GGA-PBE run on CaFeOS in Cmc2₁ finished: cell volume (16 atoms) = 270.6 Å³
r²SCAN run on ScNiB₂ in Cmcm finished: volume of the conventional unit cell = 161.4 Å³, number of atoms in the cell = 16
r²SCAN run on Ni₅CuB₆ in Amm2 finished: unit cell volume = 193.2 Å³, number of atoms in the cell = 24
r²SCAN run on WTiO₄ in Pmma finished: volume of the unit cell = 136.3 Å³, number of atoms in the cell = 12
r²SCAN+U+rVV10 run on CrAsO₄ in I4₁md finished: unit-cell volume = 228.5 Å³, number of formula units Z = 4
r²SCAN run on orthorhombic YMnO₃ in Pnma finished: cell volume V = 225.6 Å³, number of atoms in the cell = 20, volume per atom = 11.28 Å³
PBE0 run on YVO₄ in I4₁/amd finished: cell volume (Z = 4) = 317.5 Å³
PBE+rVV10L run on TaVMoP3 in P-6 finished: conventional cell volume (6 atoms) = 87.05 Å³
PET-OMAD-S (machine-learned potential) run on Ba₂InBi in Amm2 finished: cell volume V = 317.1 Å³, number of formula units Z = 2, volume per atom = 39.64 Å³
GGA-PBEsol run on Cd₂Hg₃SSe₄ in R3m finished: unit cell volume (hexagonal axes) = 835.2 Å³, number of formula units Z = 3
r²SCAN+rVV10 run on Ag2Ga2Te3Se in C2 finished: volume of the unit cell = 458.4 Å³, number of formula units Z = 2
r²SCAN run on ZnTaN2 in P63mc finished: volume of the conventional unit cell (Z = 2) = 89.44 Å³
MACE-MPA-0+D3(BJ) (machine-learned potential) run on La₂Y₂Sc₃AlO₁₂ in P-4 finished: unit cell volume = 243.9 Å³, number of atoms in the cell = 20, volume per atom = 12.19 Å³
r²SCAN+U run on TiVO₄ in Cmmm finished: cell volume = 121.6 Å³, number of atoms in the cell = 12
GGA-PBEsol run on ZrTi₂AlB in P4/mmm finished: unit cell volume = 82.56 Å³, number of formula units Z = 1
r²SCAN run on CoCrN2 in P63mc finished: unit cell volume = 67.12 Å³, number of atoms in the cell = 8, volume per atom = 8.390 Å³